Calculated properties

Tersoff (force field) gives low quartz (SiO$_2$) a unit cell volume (9 atoms) of 123.6 Å³ and a volume per atom of 13.74 Å³. PET-OMat-S (machine-learned potential) gives α-PbO2-type SnO$_2$ [Pbcn, No. 60] a volume of the conventional unit cell of 148.5 Å³, a number of atoms in the cell of 12 and a volume per atom of 12.37 Å³. r2SCAN predicts that KAgH$_3$ [Pm$\bar{3}$m, No. 221] has a unit cell volume (Z = 1) of 59.25 Å³ and a volume per atom of 11.85 Å³. r2SCAN predicts that YAgAl [P6$_3$/mmc, No. 194] has a volume of the conventional unit cell (6 atoms) of 129.9 Å³ and a volume per atom of 21.64 Å³. r2SCAN predicts that ideal β-cristobalite GeO$_2$ has a unit-cell volume of 496.3 Å³ and a number of formula units Z of 8. r2SCAN predicts that TbNi2P2 [I4/mmm] has a cell volume V of 139.4 Å³, a number of atoms in the cell of 10 and a volume per atom of 13.94 Å³. r2SCAN gives TlTm(SO4)2 [C2/m] a unit cell volume of 400.1 Å³ and a number of atoms in the cell of 24. r2SCAN predicts that marcasite-type RuAs$_2$ has a unit-cell volume (6 atoms) of 101.2 Å³ and a volume per atom of 16.86 Å³. r2SCAN predicts that Ti$_2$TaAl$_3$ [Cmmm, No. 65] has a unit-cell volume (12 atoms) of 194.0 Å³ and a volume per atom of 16.16 Å³. PBEsol gives In$_2$Ga$_2$AlAs$_3$P$_2$ [Cm, No. 8] a conventional cell volume of 473.3 Å³, a number of formula units Z of 2 and a volume per atom of 23.66 Å³. r2SCAN predicts that Sc$_4$As$_3$ [I$\bar{4}$3d, No. 220] has a unit cell volume (28 atoms) of 547.4 Å³. PBEsol gives ReAg6Al2 [I4/mmm] a unit-cell volume of 286.6 Å³ and a number of atoms in the cell of 18. r2SCAN+rVV10 predicts that Ag$_2$PtRh$_6$Ir$_3$Sb$_9$Te$_{15}$ [P3, No. 143] has a cell volume V of 831.2 Å³ and a number of formula units Z of 1. PBE gives CsGa$_2$Cl$_7$ [C2, No. 5] a volume of the unit cell of 916.6 Å³ and a number of formula units Z of 2. PBEsol predicts that BaCdH$_2$O$_2$At$_2$ [Cm, No. 8] has a volume of the unit cell (16 atoms) of 390.7 Å³. r2SCAN predicts that U$_6$Fe$_{16}$Si$_7$C [Fm$\bar{3}$m, No. 225] has a unit-cell volume of 1688 Å³, a number of atoms in the cell of 120 and a volume per atom of 14.07 Å³.